At the r²SCAN level, the Nb-Pd-Cu compound NbPdCu (P$\bar{6}$m2) shows a C$_{11}$ of 302 GPa, a C$_{12}$ of 186 GPa, a C$_{13}$ of 101 GPa, a C$_{33}$ of 371 GPa and a C$_{44}$ of 40.0 GPa. According to r²SCAN+rVV10, MnSb$_4$SeS$_6$ (C2/m) has a C$_{11}$ of 68.2 GPa, a C$_{12}$ of 31.5 GPa, a C$_{13}$ of 13.7 GPa, a C$_{22}$ of 97.4 GPa, a C$_{23}$ of 15.3 GPa and a C$_{33}$ of 36.5 GPa. At the r²SCAN level, Rb$_2$Al$_2$Si$_3$O$_{10}$ (Fdd2) shows a C$_{11}$ of 45.0 GPa, a C$_{12}$ of 25.7 GPa, a C$_{13}$ of 10.2 GPa, a C$_{22}$ of 55.3 GPa, a C$_{23}$ of 8.4 GPa and a C$_{33}$ of 87.2 GPa. According to r²SCAN+rVV10, Ca(H$_2$PO$_4$)$_2$·H$_2$O (P$\bar{1}$) has a C$_{44}$ of 23.8 GPa, a C$_{55}$ of 31.1 GPa, a C$_{66}$ of 23.2 GPa, a C$_{14}$ of -5.8 GPa, a C$_{15}$ of -1.7 GPa and a C$_{16}$ of 2.3 GPa.